We ran DFT (r2SCAN) on CaPb (P4/mmm) and found that its net magnetic moment is 0.00 μB/formula unit.
When Ta2MnRu3 (P4/mmm) is calculated with DFT (r2SCAN), the net magnetic moment is 0.00 μB/formula unit.
When VCo₃ (I4/mmm) is calculated with DFT (r2SCAN) (remark: doubtful; another spin order may be lower), the net magnetic moment is 2.87 μB/formula unit.
When VCr₃Pt₁₂ (Im3̄m) is calculated with DFT (LDA) (remark: another spin order may be lower), the net magnetic moment is 8.99 μB/formula unit.
We ran DFT-PBE on YCo₂NiSn₂ (P6̄2m) (remark: another spin order may be lower) and found that its net magnetic moment is 0.97 μB/formula unit.
When YSeF (P63/mmc) is calculated with DFT (r2SCAN), the net magnetic moment is 0.00 μB/formula unit.
We ran r²SCAN+rVV10 on K₂CuSbSe₄ (C2) and found that its net magnetic moment is 0.00 μB/formula unit.
We ran DFT (r2SCAN) on MnNi₃Ge₂ (P6₃/mmc) and found that its net magnetic moment is 0.00 μB/formula unit.
When BaZn(BF₄)F₃ (P2₁) is calculated with r²SCAN+rVV10, the net magnetic moment is 0.00 μB/formula unit.
We ran DFT (LDA) on Ca₂MnO₃Br (P4/nmm) (remark: not the ground state) and found that its net magnetic moment is 4.00 μB/formula unit.
We ran WC on RbCrTe₂ (R3m) and found that its net magnetic moment is 3.0 μB/formula unit.
When Cu₁₃Ge₂ (P1̄) is calculated with DFT-PBEsol, the net magnetic moment is 0.00 μB/formula unit.
We ran DFT (r2SCAN) on LuRuGa (Pnma) and found that its net magnetic moment is 0.00 μB/formula unit.
We ran r²SCAN+rVV10 on PrThSbS (P63mc) (remark: 4f moments left out) and found that its net magnetic moment is 0.00 μB/formula unit.
When NiMoO₃F₂ (Cmcm) is calculated with PBE+U, the net magnetic moment is 0.00 μB/formula unit.
We ran DFT (r2SCAN) on ScMn3Fe3P4 (P-6m2) (remark: the magnetic order is undecided) and found that its net magnetic moment is 12.04 μB/formula unit.
We ran hybrid DFT (HSE06) on Mn₄STe₃ (R3m) (remark: not the ground state) and found that its net magnetic moment is 20.0 μB/formula unit.
We ran hybrid DFT (HSE06) on HgIrF₆ (R3̄) (remark: other calculations of this phase find no net moment) and found that its net magnetic moment is 1.00 μB/formula unit.
When FeCo₂Zn (Fm3̄m) is calculated with DFT (r2SCAN), the net magnetic moment is 5.55 μB/formula unit.
When La₂AlCrO₆ (R3̄) is calculated with r²SCAN+U, the net magnetic moment is 0.00 μB/formula unit.
When FeSnAs₂O₈ (C2/m) is calculated with DFT (r2SCAN) (remark: another spin order may be lower), the net magnetic moment is 4.03 μB/formula unit.
When TiFeSb (F4̄3m) is calculated with DFT-PBE, the net magnetic moment is 0.95 μB/formula unit.
When MgCoO₂ (Ama2) is calculated with DFT-PBE (remark: another spin order may be lower), the net magnetic moment is 3.0 μB/formula unit.
When RbTiO2F (P4/mmm) is calculated with r²SCAN+rVV10, the net magnetic moment is 0.00 μB/formula unit.